Calculated properties

- TlCoCl3 (#194), biaxially strained by -0.8% in the (10-10) plane: DFT (PBEsol) net magnetic moment 0.60 μB per atom
- eta-MgZn2: DFT (r2SCAN) net magnetic moment 0.00 μB per atom
- ThCr2Si2-type LaCo2P2, pressure: 2 GPa: hybrid DFT (HSE06) net magnetic moment 0.34 μB per atom [experiment: LaCo2P2 (I4/mmm) at ambient pressure: saturation moment per atom 0.16 μB]
- Ba2CrSbO6 (Fm-3m), +0.75% biaxial strain in the (111) plane: DFT (r2SCAN) net magnetic moment 0.30 μB per atom
- TiPt2CoGe2 (P-6m2): MS1 net magnetic moment 0.34 μB per atom
- InTaSe2 (#187): r2SCAN+rVV10 net magnetic moment 0.00 μB per atom
- TaPt8 (#139): DFT (r2SCAN) net magnetic moment 0.00 μB per atom
- Mn3Au5 (#12): DFT (r2SCAN) net magnetic moment 0.00 μB per atom
- Eu2LuNbO6 (#14): DFT (r2SCAN) net magnetic moment 0.00 μB per atom
- YCrPt6 (P4/mmm): DFT (r2SCAN) net magnetic moment 0.00 μB per atom
- NaFe3Cl12 (#161): r2SCAN+U+rVV10 net magnetic moment 0.81 μB per atom
- Cs3AgSe2 (#167): r2SCAN+rVV10 net magnetic moment 0.00 μB per atom
- SiNF7 (R3m): r2SCAN+rVV10 net magnetic moment 0.00 μB per atom
- Hg2Nb8N7 (#164): DFT (r2SCAN) net magnetic moment 0.00 μB per atom
- Fe4(PO4)3(OH)3 (#15): r2SCAN+U net magnetic moment 0.00 μB per atom
- CaCr2In4 (#139): DFT-LDA (remark: not the ground state) net magnetic moment 0.94 μB per atom
- NiRhZn (#164): DFT (r2SCAN) net magnetic moment 0.36 μB per atom
- Mg5MnPt6 (#71): DFT (r2SCAN) (remark: not the ground state) net magnetic moment 0.38 μB per atom
- Ni2TiO4 (#95): DFT (r2SCAN) net magnetic moment 0.00 μB per atom
- Zr3S2 (#194): DFT (r2SCAN) net magnetic moment 0.00 μB per atom
- Cu2MnCr3S8 (#53): DFT (r2SCAN) net magnetic moment 0.79 μB per atom
- TiV4Mo3 (#123): DFT (r2SCAN) net magnetic moment 0.27 μB per atom
- HgAuBr4 (#15): r2SCAN+rVV10 net magnetic moment 0.00 μB per atom
- TaFeRu2 (Fm-3m): DFT (r2SCAN) net magnetic moment 1.19 μB per atom